Simulation summary

According to r2SCAN, Zr51Mo49 glass (remark: a learned potential made the glass; not converged) has a thermoelectric power at 300 K of 3.2 μV K⁻¹. At the r2SCAN level, amorphous Zr51Ca28Ti16P5 (remark: a learned potential made the glass; the alloy has partly unmixed; not converged) shows a thermoelectric power at 300 K of 0.0 μV K⁻¹. According to r2SCAN, amorphous Ta71N29 (remark: a learned potential made the glass; some cells are partly ordered; not converged) has a thermoelectric power at 300 K of -3.5 μV K⁻¹. At the r2SCAN level, amorphous Zr65Ni35 (remark: a learned potential made the glass; not converged) shows a thermoelectric power at 300 K of 1.0 μV K⁻¹.